First-principles data

With hybrid DFT (HSE06), we obtain for stannite Ag2CdGeSe4 a theoretical minimum direct band gap of 0.87 eV, a theoretical E_gap with SO coupling of 0.78 eV and a theoretical spin-orbit-corrected direct band-gap energy of 0.78 eV.
With DFT (r2SCAN), we obtain for tetragonal ScNb3O8 (P-4m2) a minimum ħω_p over polarizations of 0.14 eV, a plasma frequency anisotropy ω_p,mid/ω_p,max along the principal axes of 1, a solar absorptivity of a planar surface of 59 %, a luminous transmittance in daylight (10 nm film) of 71 %, a LSPR quality factor −ε′/ε″ (λ = 633 nm) of 0.00 and a reflectivity at 633 nm of 14 %.
With DFT (r2SCAN), we obtain for Zr3O (R-3c) a F_vib including zero-point energy at 50 K of 43 meV/atom, a F_vib including zero-point energy at 100 K of 40 meV/atom, a F_vib including zero-point energy at 200 K of 27 meV/atom, a F_vib including zero-point energy at 298 K of 3 meV/atom, a F_vib including zero-point energy at 600 K of -110 meV/atom and a F_vib including zero-point energy at 1000 K of -317 meV/atom.
Calculations on monoclinic Rb3NaFe2Cl8 (C2/m) with r²SCAN+U+rVV10 yield a m_h* along b of 10 m_0.
With r²SCAN+rVV10 shifted to the HSE06 gap, we obtain for rhombohedral TlBiTeSe (R3m) a static refractive index n(0) of 4.39, a high-frequency relative permittivity of 19.3, a refractive index at a wavelength of 589 nm of 6.31, a double refraction at long wavelengths of 0.019, a 589 nm birefringence of 0.221 and a photon energy at which the direct absorption coefficient reaches 1 μm⁻¹ of 1.12 eV.
With r²SCAN+rVV10, we obtain for monoclinic C16H12B2Mn2O6 (P21/c) a V/N of 10.6 Å³ per atom.
With r²SCAN+U+rVV10, we obtain for NiCo2SnO6 (Pc) a density ρ of 6.63 g cm⁻³ and an energy relative to the most stable decomposition products of 103 meV/atom.
Calculations on InGaP2 (112) (P-4m2) [zincblende (110)] covered by AlInP2 (112) (P-4m2) [zincblende (110)], fit 2 with r²SCAN+rVV10 yield a work of separation W_sep of 1.93 J m⁻², a closest atomic contact across the interface of 2.37 Å and an interface dipole barrier of -0.02 eV.
With DFT (r2SCAN), we obtain for the (0001) surface of rhombohedral HfZr3Ru4 (R-3m) (outermost layer half a plane of Zr, subsurface Ru, Zr, Ru and Hf) an E_vac − E_F of 3.32 eV.
Calculations on RbFeMo2O8 (P-3m1) with revPBE+D3 (remark: D3 may have made this false; the highest of several in any direction) yield a longitudinal-optical (LO) phonon frequency at the Brillouin zone center of 931 1/cm.
Calculations on monoclinic Ag4In3Sn2 (C2/m) with DFT (r2SCAN) (remark: metallic, and in good metals electrons carry most of the heat) yield a B/G of 5.03, a longitudinal speed of sound of 3.01 km s⁻¹, a transverse wave speed c_T of 1.19 km s⁻¹, an average sound velocity of 1.35 km s⁻¹, a characteristic Debye temperature Θ of 141 K and a minimum lattice contribution to the thermal conductivity of 0.37 W/m-K.
Calculations on monoclinic zirconium oxide (P21/c) (+6.75% shear strain between [100] and [010]) with HSE06+BSE yield a binding energy E_b of the lowest-energy direct exciton of 0.488 eV, an E_X (lowest bright state) of 4.856 eV and an index of refraction n at a wavelength of 589 nm accounting for electron-hole attraction of 2.295. As measured, unstrained ZrO2 (monoclinic, P21/c) has a refractive index of 2.15.
Calculations on rhombohedral Y3ScO6 (R-3) with GW (G0W0@HSE06) yield a theoretical minimum direct energy gap of 6.703 eV.
Calculations on monoclinic Li5CuSe3 (C2/c) with DFT (r2SCAN) yield a closest Cu–Se contact distance of 2.50 Å and a closest Li–Se contact distance of 2.53 Å.
With DFT (r2SCAN), we obtain for tetragonal SrPd2SnSb (P4/nmm) a strontium electric field gradient (V_zz) of 1.36 ×10²¹ V/m², an asymmetry parameter of the electric field gradient at Sr of 0.00, a magnitude of e²qQ/h at the Sr site of 10.0 MHz, a frequency of the uppermost Sr NQR line of 1.67 MHz, a tin electric field gradient (V_zz) of -12.0 ×10²¹ V/m² and an asymmetry parameter of the electric field gradient at Sn of 0.00.
Calculations on a-SiN (atomic ratio Si:N = 70:30, mass density 2.581 g cm⁻³) with r²SCAN+rVV10 (remark: a learned potential made the glass) yield an elastic modulus (E) of 159.605 GPa, a mean coordination of 3.700, an avg. bond length of 2.073 Å, a per-atom formation energy of -0.363 eV per atom and a hydrostatic pressure P of -1.758 GPa.
With DFT (r2SCAN), we obtain for cubic Ba2PtInO6 (Fm-3m) a mean-field ordering temperature of 199 K, a Curie-Weiss temperature θ_CW of 199 K and a magnon bandwidth of 136 meV.
Calculations on tetragonal GaAl2P2As (I-4m2) with DFT (PBEsol) yield a lowest zone-center optical phonon frequency (negative if imaginary) of 91.57 1/cm, an average high-frequency dielectric constant of 9.565 and a long-wavelength refractive index n_∞ averaged over polarisation directions of 3.093.
With DFT (r2SCAN), we obtain for tetragonal V2CrFe (P4/mmm) a reflectivity at 450 nm of 56 %, a reflectivity at 550 nm of 54 %, a reflectivity at 633 nm of 53 % and a reflectivity at 650 nm of 53 %.
With DFT (r2SCAN), we obtain for orthorhombic NbNiPd (Cmcm) a plasma energy of 4.70 eV, an RMS Fermi velocity of 4.66 ×10⁵ m/s, a ρλ of 10.9 ×10⁻¹⁶ Ω m², a smallest principal plasma frequency of 3.51 eV, a largest intraband plasma frequency of 6.38 eV and a best-axis ρλ of 6.15 ×10⁻¹⁶ Ω m².
Calculations on tetragonal Ga5Sn4 (I4/mmm) with DFT (r2SCAN) yield a hyperbolic bandwidth of 0.00 eV and a mean ε2 over 800–2500 nm (interband only, no Drude term) of 52.
With r²SCAN shifted to the HSE06 gap, we obtain for monoclinic KCu4AsS4 (P21) a theoretical onset energy in excess of the band gap E_g of 0.11 eV, a photon energy at which the direct absorption coefficient reaches 10 μm⁻¹ of 2.76 eV, a 589 nm absorption coefficient due to k-conserving transitions of 0.00 per μm and an ideal solar conversion efficiency of a 0.5 micron thick PV cell without phonon-assisted absorption of 14.6 %.
With DFT (r2SCAN), we obtain for monoclinic Sr4Pd2Al3 (C2/m) a shear modulus of 17.3 GPa, an elastic modulus (E) of 44.4 GPa, a lateral contraction ratio ν of 0.28, a density ρ of 4.18 g cm⁻³, a bulk modulus B of 33.6 GPa and an elastic anisotropy index Aᵁ of 1.0.
With r²SCAN+rVV10, we obtain for orthorhombic Pb2Cu3O2(NO3)2(SeO3)2 (Cmc21) (remark: without LO-TO splitting) a highest phonon wavenumber at q = 0 (without LO–TO splitting) of 1399 1/cm.
With r²SCAN+rVV10, we obtain for triclinic Cs6NiSi2S8 (P-1) a distance to the convex hull of 4 meV/atom, a cohesive energy per atom of 3.87 eV per atom and a density ρ of 3.49 g cm⁻³.
With r²SCAN+rVV10, we obtain for tetragonal LaSnSe (I4/mmm) a σ_abs/V for a small spherical nanoparticle in water at λ = 400–700 nm of 19 μm²/μm³ and a σ_abs/V for a small spherical nanoparticle in water at λ = 700–1350 nm of 7.0 μm²/μm³.
Calculations on rhombohedral Y4MgRuCu2 (R-3m) with DFT (r2SCAN) yield an occupation n_4d per Y atom of 2.2, an occupied Y 4d band center relative to the Fermi level of -1.74 eV, an occupation n_4d per Ru atom of 7.6, an occupied Ru 4d band center relative to the Fermi level of -1.75 eV, an occupation n_3d per Cu atom of 9.7 and an occupied Cu 3d band center relative to the Fermi level of -2.96 eV.
With hybrid DFT (HSE06), we obtain for N on S's site in Ca(SCN)2 (C2/c) an E(+/0) - E_VBM of 0.83 eV, a donor ionization energy (+/0) of 3.76 eV, an acceptor ionization energy (0/−) of 1.42 eV and an E_CBM - E(0/−) of 3.18 eV.
With hybrid DFT (HSE06), we obtain for trigonal NaCuMnCl6 (P312) a theoretical VBM–CBM gap of 0.59 eV.
With hybrid DFT (HSE06), we obtain for monoclinic LaSm3O6 (Cm) (remark: 4f levels left out) a theoretical minimum direct band gap of 5.17 eV and a theoretical E_gap with SO coupling of 5.13 eV.
With r²SCAN+U, we obtain for MgMnO2 (R-3m) a valence-band separation E_v1 − E_v2 within the VBM spin channel of 0.00 eV.
With r²SCAN+rVV10 with HSE06 band edges, we obtain for Fm-3m Ni(110) on P63/mmc MoTe2(0001) (remark: this method failed a lab check: a barrier's change between two metals on one substrate) an electron injection barrier of 0.461 eV and a hole injection barrier of 0.748 eV. Experimentally, Ni on MoTe2 has a Schottky barrier for electrons of 0.35 eV (9 nm thick flake, FET transfer characteristics) and a Schottky barrier for holes of 0.47 eV (9 nm thick flake, FET transfer characteristics).